First-principles data

With DFT (r2SCAN), we obtain for Y2C2Se in C2/c, no. 15 a bare intraband plasma frequency ħω_p of 1.98 eV, a lowest principal unscreened plasma frequency of 1.05 eV, a ħω of the lowest plasmon of 16.01 eV, a fraction of incident sunlight absorbed by an opaque specimen of 54 % and a spectral width of the indefinite-permittivity range of 1.39 eV.
Calculations on ZnRu4Zr3 in P4/mmm, no. 123 with DFT (r2SCAN) yield a bare intraband plasma frequency ħω_p of 4.96 eV, a lowest principal unscreened plasma frequency of 4.38 eV, a ħω of the lowest plasmon of 12.18 eV, a fraction of incident sunlight absorbed by an opaque specimen of 45 %, a T_lum (film thickness 10 nm) of 21 % and a spectral width of the indefinite-permittivity range of 0.00 eV.